Calculated properties

## Pt$_{6}$La$_{2}$Si in No. 12
r2SCAN results
main component V$_{zz}$ of the EFG tensor at Si: -2.68 ×10²¹ V/m²
asymmetry parameter of the electric field gradient at Si: 0.24

## FeIr3 in Pm-3m, (110) surface, ending in half a plane of Ir over FeIr
r2SCAN results
surface energy per unit area: 2.66 J/m²

## VAgTeO$_{6}$ in No. 163
r2SCAN results
bulk modulus B: 86 GPa

## Ta2RuCoSi2 in R-3m, (11-20) surface, 7.8 Å film
LDA results
electronic density of states near the Fermi level (within about 0.2 eV): 0.783 states/eV per atom

## PuOCl$_{2}$ in No. 71
r2SCAN+rVV10 shifted to the HSE06 gap results
calculated absorption onset relative to the band gap: 0.96 eV
optical absorption edge at 10 μm⁻¹ (direct transitions only): 3.24 eV
direct optical absorption coefficient α at λ = 589 nm: 0.00 per μm
ideal solar conversion efficiency of a 0.5 micron thick PV cell without phonon-assisted absorption: 2.6 %

## PuMnAg$_{2}$O$_{6}$ in No. 148
r2SCAN results
shortest Mn–O bond length: 1.90 Å
shortest Pu–O bond length: 2.09 Å
shortest Ag–O bond length: 2.30 Å

## AgPdZr in No. 107
r2SCAN results
volume per atom: 18.0 Å^3/atom

## B-terminated AlB$_{2}$(10−14)/In(101) interface
r2SCAN+rVV10 results
W$_{sep}$: 1.54 J/m²
work of adhesion (capped at twice the metal surface energy): 1.03 J/m²
equilibrium wetting angle θ$_{eq}$: 0 deg
equilibrium interface separation d$_{eq}$: 1.91 Å

## NpMg$_{5}$N$_{5}$ in No. 12
r2SCAN results
volume per atom: 12.1 Å^3/atom

## PaCeAsN$_{2}$ in No. 107
r2SCAN results
electron effective mass m*: 16.00 m₀

## GaB$_{2}$As$_{2}$Sb in No. 44
HSE06 results
electronic density of states near the Fermi level (within about 0.2 eV): 0.029 states/eV per atom

## Cu$_{2}$NaRb$_{3}$F$_{9}$ in No. 164
r2SCAN results
E$_{hull}$: 24 meV per atom
cohesive energy: 3.78 eV atom⁻¹
ρ: 4.53 g/cc

## beta-Ga2O3 in C2/m, Fe on Ga's site next to Zn on Ga's site
r2SCAN results
E(1+/2+) - E$_{VBM}$: -0.31 eV
E(0/1+) - E$_{VBM}$: 0.57 eV
E(1-/0) - E$_{VBM}$: 1.12 eV

## Al$_{7}$Ag$_{2}$La$_{3}$ in No. 166
r2SCAN results
main component V$_{zz}$ of the EFG tensor at Ag: -4.25 ×10²¹ V/m²
asymmetry parameter of the electric field gradient at Ag: 0.00

## VF$_{2}$Cl$_{2}$ in No. 13, at a pressure of 4.5 GPa
r2SCAN+D3(BJ) results
a: 4.662 Å
lattice parameter c: 4.729 Å
ρ: 3.349 g/cc
average distance from each atom to its closest neighbor: 1.970 Å
relative volume change: -17.95 %

## InGa2AlS6 in C2/c
SevenNet-l3i5+D3(BJ) (machine-learned potential) results
remark: without LO-TO splitting
top zone-centre optical mode: 390 1/cm

## ordered Ca$_{4}$Sb$_{2.5}$P$_{0.5}$ in No. 82
r2SCAN+rVV10 results
Ca 3d partial density of states at the Fermi level per eV per Ca atom: 0.27
Sb 5s partial density of states at the Fermi level per eV per Sb atom: 0.007
Sb 5p partial density of states at the Fermi level per eV per Sb atom: 1.23
P 3p partial density of states at the Fermi level per eV per P atom: 0.38

## Rb$_{4}$HClBr$_{2}$ in No. 10
PBEsol results
calculated lowest direct band-gap energy E$_{dir}$: 3.658 eV

## glassy C:H (22 at.% H, ρ = 1.973 g/cm³)
r2SCAN+rVV10 results
remark: a learned potential made the glass
modulus of elasticity in tension: 168.463 GPa
average number of nearest neighbors per atom: 3.148
average bond length: 1.435 Å
formation energy E$_{f}$: 0.341 eV atom⁻¹
hydrostatic pressure: 3.777 GPa

## La2Pd2AsP in P-6m2
r2SCAN results
shortest Pd–As bond length: 2.51 Å
shortest Pd–P bond length: 2.51 Å
shortest La–Pd bond length: 3.19 Å

## Nb$_{3}$Ti$_{3}$GeSi$_{2}$, (10-10) slab, film thickness ~12 Å, plane indexed on the ordered lattice, Sn replacing the outermost Si atoms
PBEsol results
E$_{vac}$ − E$_{F}$: 4.37 eV

## Sb substituting for Si at the ZrSi$_{2}$(010)/Si(001) interface, sheet concentration of 1.69×10¹⁴ atoms/cm²
r2SCAN results
remark: the contact is strongly strained; an idealized interface; this method failed its lab check
total energy with the impurity replacing Si in the interior of Si minus that with it at the main interface site: 0.63 eV
energy at the substitutional site in the seventh Si atomic layer relative to the main interface site: 0.60 eV
relative energy (Si site in the 3rd Si atomic layer vs. main interface site): 0.40 eV
energy change on moving the impurity from the main interface site to a substitutional site in the second atomic layer of Si: 0.36 eV
relative energy when substituting for Si in the first Si atomic layer (main interface site = 0): 0.48 eV
dopant energy on the Si lattice site in the second ZrSi$_{2}$ atomic layer from the interface, relative to the primary interface site: 0.00 eV

## Ag$_{2}$CaTe$_{2}$ in No. 164
r2SCAN+rVV10 results
E$_{form}$: -0.80 eV atom⁻¹

## Tl2US2Br4 in C2/m
r2SCAN+rVV10 shifted to the HSE06 gap results
refractive index n$_{b}$ at 589 nm: 2.32
principal index of refraction at λ = 589 nm with vibration direction 27° from c: 2.37
index of refraction at 11° to the a-axis for a wavelength of 589 nm: 2.56

## Ba2Si3O8 in P21/c
r2SCAN results
1D u$_{rms}$(Ba) at 298 K: 0.095 Å
1D u$_{rms}$(Si) at 298 K: 0.081 Å
1D u$_{rms}$(O) at 298 K: 0.110 Å

## GaLiRb$_{2}$F$_{6}$ in No. 225, element: Li
r2SCAN, harmonic results
single-axis r.m.s. atomic displacement √⟨u²⟩ of Li at T = 298 K (r2SCAN meta-GGA): 0.220 Å

## orthorhombic AgO4Se in Pnma
r2SCAN results
E$_{hull}$: 20 meV per atom
cohesive energy: 3.27 eV atom⁻¹
ρ: 4.69 g/cc

## Ag$_{4}$SeF$_{3}$ in No. 139
r2SCAN results
R(450 nm): 15 %
R(550 nm): 11 %
R(633 nm): 12 %
R(650 nm): 13 %

## Ca2Hf3O8 in C2/m, electrons
r2SCAN with spin–orbit coupling results
thermopower S with 1e+18 carriers/cm³ at 300 K: -510 μV/K
thermopower S with 1e+19 carriers/cm³ at 300 K: -314 μV/K
thermopower S with 1e+20 carriers/cm³ at 300 K: -138 μV/K
thermopower S with 1e+21 carriers/cm³ at 300 K: -53 μV/K

## Fe$_{2}$La$_{2}$Ge$_{2}$N in No. 12
r2SCAN results
E$_{form}$: -0.78 eV atom⁻¹

## KVH$_{2}$P$_{2}$O$_{6}$ in No. 36, at a temperature of 300 K
r2SCAN+U results
median v$_{g}$ (heat carriers, lowest-κ direction): 1.9 km s⁻¹

## AlGa$_{2}$As$_{3}$ in No. 36
BEEF-vdW results
calculated E$_{gap}$: 0.64 eV